Computed values

r2SCAN+rVV10 predicts that orthorhombic NiTa2Se5 has a total magnetic moment of 0.00 μB/formula unit.

PBE predicts that GaHfTe (P4/nmm) has a net magnetic moment per formula unit of 0.00 μB.

r2SCAN predicts that SrPt2Al2 (I4/mmm) has a magnetic moment of 0.00 μB/formula unit.

HSE06+D3 predicts that AuTeI (P2_1/c) has a magnetic moment per formula unit of 0.00 μB.

r2SCAN predicts that Mn6SbO12 (R-3) has a magnetic moment per formula unit of 0.00 μB.

PBE predicts that Lu2BC2 (I4/mmm) has a total spin moment per formula unit of 0.00 μB.

r2SCAN+rVV10 predicts that Nd4SbTe3 (Cmmm) (remark: 4f moments left out) has a net moment of 0.00 μB per formula unit.

r2SCAN+rVV10 gives Mg2Ti2Se5 (P-3) (remark: the magnetic order is undecided) a total magnetic moment of 0.67 μB/formula unit.

TM gives MoFe3 (Cmcm) (remark: another spin order may be lower) a total magnetic moment per formula unit of 5.90 μB.

PBE+U predicts that HgNiAs2O7 (C2/c) (remark: another spin order may be lower) has a net moment of 2.00 μB per formula unit.

r2SCAN predicts that U2NBiTe2 (P-4m2) (remark: another spin order may be lower) has a total spin moment of 5.48 μB per formula unit.

PBE predicts that Ta3MoB4 (Pmm2) has a net magnetic moment of 0.00 μB per formula unit.